Calculated properties

compound  symmetry  method  remark  result
FeB-type MnB  Pnma  r²SCAN+rVV10  -  unit cell volume (8 atoms) 66.24 Å³
L12 Rh3Ta  Pm-3m  vdW-DF3-opt2  -  unit cell volume 57.84 Å³; number of atoms in the cell 4
NaZn5V5O17(SO4)  P1  r²SCANh  -  unit cell volume 397.7 Å³; number of atoms in the cell 33; volume per atom 12.05 Å³
CuNiNb  P6/mmm  DFT-r2SCAN  -  unit cell volume (Z = 2) 78.96 Å³; volume per atom 13.16 Å³
C34H42N6NiS4  P-1  rVV10  doubtful: the cell isn't fully relaxed  unit cell volume 868.0 Å³; number of atoms in the cell 87; volume per atom 9.977 Å³
InSb3Se2Te4  Cm  SevenNet-l3i5+D3(BJ) (machine-learned potential)  -  unit cell volume 586.4 Å³; number of formula units Z 2
InMg3LaAs4  P3m1  r²SCAN+rVV10  -  unit cell volume (Z = 1) 233.5 Å³
Cr2NiO4  Imma  DFT-r2SCAN  -  unit cell volume (28 atoms) 284.8 Å³; volume per atom 10.17 Å³
HfZrS4  P2/m  optB88-vdW  -  unit cell volume 134.9 Å³; number of atoms in the cell 6
NbBiRbCs4O3  Pnnm  r²SCAN+rVV10  -  unit cell volume 1532 Å³; number of formula units Z 4
LaNiZnGa2  I-4m2  DFT-PBEsol  -  unit cell volume 180.2 Å³; number of formula units Z 2
ordered Zr0.25Ti0.25Hf0.5O2  C222  DFT-r2SCAN  -  unit cell volume (24 atoms) 322.5 Å³; volume per atom 13.44 Å³